- awaruite (FeNi$_3$), (001) in-plane biaxial strain of +1.2%: DFT-r2SCAN lowest zone-center optical phonon frequency (negative if imaginary) 201.0 cm^-1
- FeNa$_6$Br$_6$Cl$_2$ in Fm-3m: r2SCAN+U+rVV10 Θ$_{CW}$ -5.1 K
- BiS2 in P21: DFT-HSE06 ε$_{inf}$ 11.3, refr. index 3.36, linear birefringence 0.246, reflectivity below the band gap 0.293, α$_e$ 13.3 Å³ per formula unit
- AuRu2O3F6 in Cm: r2SCAN and HSE06 (remark: has imaginary modes) ε$_{inf}$ 6.94, refr. index 2.63, linear birefringence 1.010, reflectivity below the band gap 0.202, α$_e$ 27.7 Å³ per formula unit, highest infrared-active longitudinal optical mode frequency 915 cm^-1
- carbon dioxide in Pbcn, P = 6 GPa: DFT (LDA) average electron effective mass 0.98 m₀
- ZnCuY$_2$As$_2$O$_2$ in P-4m2, (110) in-plane biaxial strain of +1.6%: MACE-MPA-0 (machine-learned potential) E(ε) − E(0) 3.993 meV per atom, mean in-plane stress σ$_∥$ (positive = tensile) 2.350 GPa
- TmTlSe$_2$ in R-3m, (10-17) surface plane, outermost layer a half-occupied layer of Tl, subsurface Se, from the bulk band edges: r2SCAN+rVV10 (remark: 4f levels left out) VBM depth below vacuum 4.13 eV
- RuTmSi in Pnma: DFT-r2SCAN ⟨ε$_2$^inter⟩ (800–2500 nm) 27
- Au$_3$Y$_2$Si in Pmm2: DFT-r2SCAN Y 4d partial density of states at the Fermi level per eV per Y atom 0.62, Au 5d partial density of states at the Fermi level per eV per Au atom 0.059, Si 3p partial density of states at the Fermi level per eV per Si atom 0.33
- InAl2N3 in I-4m2: DFT-PBEsol computed minimum direct band gap 1.703 eV
- Ti$_8$GeBi$_2$ in C2/m: DFT-r2SCAN magnitude of e²qQ/h at the Bi site 83.7 MHz, max. NQR freq. (Bi) 12.9 MHz
- RhNi$_3$La$_4$ in Pmm2: DFT-r2SCAN real permittivity ε′ at 633 nm -0.37, imaginary part of the dielectric constant at a wavelength of 633 nm 25
- BiLiCs$_2$ in P6$_3$/mmc, temperature: 600, bands: hse06, carriers: holes, doping: 19: AMSET without the carriers' screening of phonons (r2SCAN's bands fitted to HSE06's, with spin-orbit coupling) AMSET-calculated hole mobility μ$_h$ at 600 K 9 cm2/V·s, AMSET-calculated p-type mobility at 600 K along the axis with the second-highest mobility 12 cm2/V·s, polar optical phonon (POP) fraction of intrinsic hole scattering at 600 K 97 %, polar optical phonon scattering rate of holes in the pure crystal at 600 K 236.0 per ps, hole mobility at p = 10¹⁹ cm⁻³ and 600 K (AMSET) 8 cm2/V·s, electrical conductivity σ computed with AMSET for 10¹⁹ cm⁻³ hole doping at 600 K 14 S/cm
- Ni$_5$Mn$_2$Ge in Pbam: DFT-r2SCAN Mn 3d electron count per atom (filled states) 5.6, occupied Mn 3d band centre relative to E$_F$ -2.97 eV, Ni 3d electron count per atom (filled states) 8.9, occupied Ni 3d band centre relative to E$_F$ -2.27 eV, Ge 4s electron count per atom (filled states) 1.5, occupied Ge 4s band centre relative to E$_F$ -9.98 eV
- L21 SnCuNi$_2$: DFT-r2SCAN E$_f$ -0.10 eV atom⁻¹
- Pd$_2$Ba$_3$P$_2$ in Immm: r2SCAN+rVV10 absorptive part of the interband relative permittivity at 3 eV 9.3, absorptive part of the interband relative permittivity at 5 eV 6.1
- RhNiAsO$_6$ in P-31c, evaluated at temperature T = 300 K: r2SCAN+U wavenumber below which vibrational modes carry 50% of the heat current 84 cm^-1, wavenumber below which vibrational modes carry 90% of the heat current 205 cm^-1
- C28H22CuN8O6 in P-1: r2SCAN+rVV10 VB effective density of states at 300 K 4.8e+20 per cm³, spacing between the uppermost valence band and the next one of like spin 0.04 eV, energy distance to the opposite-spin VBM 0.07 eV
- non-crystalline La-Hf-O (cation ratio La:Hf = 54:46): r2SCAN with HSE06's shift (remark: a learned potential made the glass) computed Tauc gap 5.377 eV, refractive index at 633 nm 2.036
- calcite-type gallium borate, carriers: electrons: PBEsol, with HSE06's band energies acoustic phonon contribution to electron resistivity (to the nearest 5%) 5 %, DOS effective mass m*$_d$ of electrons with HSE06 band energies 0.67 m₀
- ZnSr$_2$As$_2$ in Cmc2$_1$: HSE06 + spin-orbit coupling σ/τ (undoped, 600 K) 4.6e-05 ×10¹⁸ per Ω m s, σ/τ (undoped, 900 K) 0.0034 ×10¹⁸ per Ω m s
- Ni$_3$Ir$_8$ in C2/m, under uniaxial strain of +0.75% in the [001] direction: PET-OMat-S (machine-learned potential) mean atomic volume 13.6 Å^3/atom
- RuMn$_2$ in Fd-3m: DFT-r2SCAN intensity reflection coefficient at 450 nm 58 %, intensity reflection coefficient at 550 nm 59 %, intensity reflection coefficient at 633 nm 61 %, intensity reflection coefficient at 650 nm 60 %
- SnMgCe in Pnma: DFT-r2SCAN mass density 5.67 g/cc, E$_{hull}$ (compound itself excluded from the hull) -46 meV per atom
- palladium (001)/zinc tungstate (010) (wolframite type) interface: r2SCAN+rVV10 vertical distance across the interface 2.06 Å
- ReWSi in Pnma: DFT-r2SCAN E$_f$ -0.02 eV atom⁻¹
- Zn$_2$Rb$_3$CsF$_9$ in P-3m1: DFT-r2SCAN net spin moment 0.07 μB/atom
- Bi$_2$Ca$_2$BaO$_7$ in I4/mmm: DFT-r2SCAN magnitude of e²qQ/h at the Ca site 3.68 MHz, max. NQR freq. (Ca) 0.789 MHz, electric field gradient (EFG) V$_{zz}$ at bismuth nuclei -11.6 ×10²¹ V/m², quadrupole asymmetry parameter for bismuth 0.00, magnitude of e²qQ/h at the Bi site 118 MHz, max. NQR freq. (Bi) 19.7 MHz
- CsCl-type titanium aluminide: WC N(E) within ~0.2 eV of E$_F$ 1.163 states/eV per atom, mean Fermi velocity ⟨v$_F$⟩ 2.739 10⁵ m/s
- neodymium nitride in Fm-3m, free carriers (electrons): DFT-HSE06 thermoelectric power at 900 K and a carrier density of 1e+18 cm⁻³ -171 μV K⁻¹, thermoelectric power at 900 K and a carrier density of 1e+19 cm⁻³ -318 μV K⁻¹, thermoelectric power at 900 K and a carrier density of 1e+20 cm⁻³ -176 μV K⁻¹
- Sc$_2$MnMgO$_6$ in R-3: r2SCAN+U magnitude of e²qQ/h at the Mn site 8.44 MHz, max. NQR freq. (Mn) 2.53 MHz, electric field gradient (EFG) V$_{zz}$ at scandium nuclei 6.23 ×10²¹ V/m², quadrupole asymmetry parameter for scandium 0.00, magnitude of e²qQ/h at the Sc site 33.1 MHz, max. NQR freq. (Sc) 7.10 MHz
- UNiCsSe$_3$ in Cmcm: DFT-HSE06 computed smallest valence-to-conduction band separation at the same k-point 1.64 eV